Simulation summary

We ran r²SCAN on GePd4Si (space group #123) and found that its unit cell volume is 95.38 Å³ and its number of formula units Z is 1. When Cu (space group #225) is calculated with PET-MAD-S 1.6 (machine-learned potential), the unit cell volume (4 atoms) is 45.84 Å³. When In5N4Sb (space group #82) is calculated with r²SCAN, the unit cell volume is 366.8 Å³, the number of atoms in the cell is 20 and the volume per atom is 18.34 Å³. We ran r²SCAN on Li6AgF12 (lithium silver fluoride) (space group #148) and found that its unit cell volume (hexagonal axes) is 589.4 Å³, its number of atoms in the cell is 57 and its volume per atom is 10.34 Å³. We ran PET-MAD-S 1.6 (machine-learned potential) on RbPN2 (space group Fd-3m) and found that its unit cell volume (32 atoms) is 418.7 Å³. We ran PET-MAD-S 1.6 (machine-learned potential) on Al2InNP2 (space group #156) and found that its unit cell volume (6 atoms) is 111.7 Å³. When BaLa2ZnS5 (barium lanthanum zinc sulfide) (space group #140) is calculated with HSE, the unit cell volume (Z = 4) is 873.7 Å³. When intermetallic Ta6AlGa (space group #38) is calculated with SevenNet-0 (machine-learned potential) (remark: doubtful: it relaxed to a cell whose proportions differ from the given one's by over 8%), the unit cell volume is 280.7 Å³ and the number of formula units Z is 2. We ran r²SCAN on CFe7InN (space group #216) and found that its unit cell volume (Z = 4) is 462.6 Å³. We ran optPBE-vdW on zincblende GaN (space group #216) and found that its unit cell volume is 94.79 Å³ and its number of atoms in the cell is 8. We ran r²SCAN on O14S2Si4SnZr3 (space group #6) and found that its unit cell volume is 300.6 Å³ and its number of formula units Z is 1. We ran GGA-PBEsol on KLaZr2O6 (potassium lanthanum zirconium oxide) (space group #25) and found that its unit cell volume is 140.2 Å³ and its number of atoms in the cell is 10. When CuAlS2 (copper aluminum sulfide) (space group #92) is calculated with HSE, the unit cell volume is 313.3 Å³ and the number of formula units Z is 4. When La5MgRe3O16 (space group P-1) is calculated with r²SCAN, the unit cell volume (25 atoms) is 322.0 Å³. We ran optB88-vdW on H2IK (space group #59) and found that its unit cell volume is 224.4 Å³, its number of formula units Z is 2 and its volume per atom is 28.04 Å³. When Tm3Lu4Ir2S2 (space group Imm2) is calculated with GGA-PBE, the unit cell volume (Z = 2) is 499.2 Å³. We ran r²SCAN on intermetallic BaSrCa2Pd (space group #123) and found that its unit cell volume is 211.9 Å³ and its number of formula units Z is 1. We ran r²SCAN on La3Ni6Sb5 (lanthanum nickel antimonide) (space group #59) and found that its unit cell volume is 567.8 Å³ and its number of formula units Z is 2. We ran HSE on zincblende SeZn (space group #216) and found that its unit cell volume (8 atoms) is 185.4 Å³ and its volume per atom is 23.18 Å³. When ScLuAl2O6 (scandium lutetium aluminum oxide) (space group #146) is calculated with MACE-MPA-0 (machine-learned potential), the unit cell volume (hexagonal axes, 30 atoms) is 319.0 Å³. When Al2SeTe2 (space group #9) is calculated with r2SCAN+rVV10, the unit cell volume (Z = 4) is 597.8 Å³. We ran MACE-MPA-0 (machine-learned potential) on TaNbC2 (tantalum niobium carbide) (space group #123) and found that its unit cell volume is 45.24 Å³ and its number of formula units Z is 1. When BiClSe (space group #62) is calculated with DFT-LDA, the unit cell volume is 316.3 Å³ and the number of atoms in the cell is 12. When SiB5C (space group C2/m) is calculated with GGA-PBE, the unit cell volume (Z = 4) is 232.7 Å³.